Calculated properties

Co4P4Se3S (R3) was studied in HSE06, where its lattice constant a equals 7.793 Å, its lattice constant c equals 9.576 Å, its crystal density equals 6.217 g/cc, its nearest-neighbor distance averaged over all atoms equals 2.237 Å, its shortest Se–neighbor distance in the first coordination shell equals 2.264 Å and its longest Se–neighbour distance in the first coordination sphere equals 2.354 Å. VTl3O4 (Imm2) (+1.5% [100] uniaxial strain) was studied in r²SCAN, where its lattice constant a equals 5.968 Å, its b equals 8.194 Å, its lattice constant c equals 6.462 Å, its crystal density equals 7.651 g/cc, its nearest-neighbor distance averaged over all atoms equals 2.013 Å and its shortest V–neighbor distance in the first coordination shell equals 1.706 Å.